First-principles data

* ZnLi₂Ge (space group F4̄3m): DFT (PBE) unit cell volume (16 atoms) 234.6 Å³, volume per atom 14.66 Å³
* Al₂In₂NSb₃ (space group P3m1): HSE06 hybrid DFT unit cell volume 215.5 Å³, number of atoms in the cell 8, volume per atom 26.94 Å³
* MnLiF₄ (space group P1): r²SCAN+U unit cell volume (18 atoms) 342.5 Å³
* Tl₃SbS₃ (space group R3m): r²SCAN+rVV10 unit cell volume (hexagonal axes, Z = 3) 586.1 Å³
* W₄Ti₃Zr₃S₂₀ (space group P3): r²SCAN+rVV10 unit cell volume 619.2 Å³, number of formula units Z 1
* Zn₃K₂Se₄ (space group P4̄m2): r²SCAN+rVV10 unit cell volume (Z = 1) 221.0 Å³, volume per atom 24.55 Å³
* Ti3ZrO8 (space group P-42m): DFT (PBE) unit cell volume (12 atoms) 125.5 Å³, volume per atom 10.46 Å³
* Ru₃P₄ (space group Pmn2₁): r²SCAN+rVV10 unit cell volume (Z = 2) 203.0 Å³
* Sn3C2Ge (space group P3m1): DFT (PBEsol) unit cell volume 232.2 Å³, number of atoms in the cell 12, volume per atom 19.35 Å³
* TaRb₃Se₂Po₂ (space group Fmm2): r2SCAN meta-GGA unit cell volume 1343 Å³, number of atoms in the cell 32
* Zn₄AgAu₂ (space group R3̄m): SevenNet-l3i5 (machine-learned potential) unit cell volume (hexagonal axes) 367.9 Å³, number of formula units Z 3
* Pu₂LiCsF₈ (space group P2/m): r2SCAN meta-GGA unit cell volume (12 atoms) 206.0 Å³, volume per atom 17.17 Å³
* FeCuLu₂O₅ (space group Pmn2₁): r2SCAN meta-GGA unit cell volume (18 atoms) 235.6 Å³
* AsSeS (space group Fdd2): r2SCAN meta-GGA unit cell volume 1324 Å³, number of formula units Z 16
* HgNiRb₃KO₄ (space group Amm2): DFT (PBE) unit cell volume 479.0 Å³, number of formula units Z 2, volume per atom 23.95 Å³
* Pd₃Co₁₃ (space group Amm2): r2SCAN meta-GGA unit cell volume 371.2 Å³, number of atoms in the cell 32
* CuNi (space group Fdd2): MACE-MPA-0 (machine-learned potential) unit cell volume (Z = 16) 364.2 Å³, volume per atom 11.38 Å³
* CdBeSe₂ (space group Pmn2₁): r²SCAN+D3(BJ)-ATM unit cell volume 175.8 Å³, number of formula units Z 2, volume per atom 21.98 Å³
* ordered Hf₀.₅Ti₀.₅N (space group P4/mmm): DFT (PBEsol) unit cell volume 41.78 Å³, number of atoms in the cell 4
* Li2Ti2CO2 (space group R-3m): r²SCAN+rVV10 unit cell volume (hexagonal axes) 188.2 Å³, number of formula units Z 3
* Pd₂HfMg (space group Fm3̄m): SevenNet-0 (machine-learned potential) unit cell volume (Z = 4) 277.8 Å³, volume per atom 17.36 Å³
* CO2 (space group Pa-3): r²SCAN+rVV10 unit cell volume (Z = 4) 157.9 Å³, volume per atom 13.16 Å³
* Hf₂K₂As₂O (space group I4/mmm): r2SCAN meta-GGA unit cell volume 326.5 Å³, number of atoms in the cell 14, volume per atom 23.32 Å³
* VCdCuO₄ (space group Cmcm): DFT-LDA unit cell volume 336.3 Å³, number of formula units Z 4